Calculated properties

Compound  Symmetry  Functional  Energy above hull [meV/atom]  Cohesive energy [eV/atom]  Density [g/cm³]
Sr5As4  Cmce  r2SCAN+rVV10  0.0  3.80  4.61